With DFT-PBEsol, we obtain for monoclinic Mg5CdO6 (Cm) (with the lattice vectors of Mg5ZnO6) a harmonic mean of the directional hole effective masses of 2.778 m_e.

With mBJ, we obtain for Tl3As5O9 (P31m) (remark: doubtful) a harmonic mean of the directional hole effective masses of 2.815 m_e.

With DFT-PBEsol, we obtain for rocksalt lithium chloride (Fm-3m) (remark: doubtful) a harmonic mean of the directional hole effective masses of 1.109 m_e.

With rev-vdW-DF2, we obtain for ZnPb4SSe4 (I4mm) (remark: doubtful: the gap is so narrow that the bands may be inverted) a harmonic mean of the directional hole effective masses of 0.281 m_e.

Calculations on tetragonal InBN2 (P-4m2) with DFT-PBE yield a harmonic mean of the directional hole effective masses of 0.283 m_e.

With SCAN, we obtain for trigonal GaBP2 (P3m1) (under biaxial strain of +3.6% in the (0001) plane) a harmonic mean of the directional hole effective masses of 0.304 m_e, an E(ε) − E(0) of 31.10 meV per atom and a mean in-plane stress σ∥ (positive = tensile) of 8.204 GPa.

With GLLB-SC, we obtain for monoclinic ordered GeSe0.5Te0.5 (P2_1/m) a harmonic mean of the directional hole effective masses of 0.141 m_e.

Calculations on AlBNP (P3m1) (+0.5% uniaxial strain along [11-20]) with rSCAN yield a harmonic mean of the directional hole effective masses of 0.374 m_e.

With AM05, we obtain for tetragonal InAl2AsSb2 (I-4m2) a harmonic mean of the directional hole effective masses of 0.111 m_e.

Calculations on InAlN2 (R3m) (+1.6% biaxial strain in the (0001) plane) with DFT-PBE yield a harmonic mean of the directional hole effective masses of 0.331 m_e.

Calculations on Al2AsSb (P-4m2) with r2SCAN+D3(BJ) yield a harmonic mean of the directional hole effective masses of 0.229 m_e, a GH of 38.16 GPa, an E_VRH of 96.17 GPa, a c11 of 125.4 GPa and a c12 of 25.97 GPa.

Calculations on zincblende aluminium phosphide (under biaxial strain of +1% in the (001) plane) with DFT-r2SCAN yield a harmonic mean of the directional hole effective masses of 0.360 m_e, an E(ε) − E(0) of 1.728 meV per atom and a mean in-plane stress σ∥ (positive = tensile) of 1.353 GPa.